ZrO2(111) (baddeleyite structure) with a Na(110) overlayer; r2SCAN+rVV10; interfacial separation: 1.90 Å
Li3PO4(110) (lithiophosphate type) with a Cu(001) overlayer; r2SCAN+rVV10; interfacial separation: 2.23 Å
ZnWO4(010) (wolframite type) with an Ag(111) overlayer; r2SCAN+rVV10; interfacial separation: 2.46 Å
Sr-terminated SrZrO3(101) (orthorhombic perovskite type) with a Ni(001) overlayer; r2SCAN+rVV10; interfacial separation: 2.38 Å
Rh(111) on KCl(001) (rock salt structure); r2SCAN+rVV10; interfacial separation: 2.65 Å
LaScO3(100) (orthorhombic perovskite type) with a TiAl(101) overlayer; r2SCAN+rVV10; interfacial separation: 0.994 Å
Li2O(110) (antifluorite type) with a Co(0001) overlayer; r2SCAN+rVV10; interfacial separation: 2.21 Å
Ti-terminated Ti2AlN(0001) (211 MAX type) with a Pt3Sn(111) overlayer; r2SCAN+rVV10; interfacial separation: 2.24 Å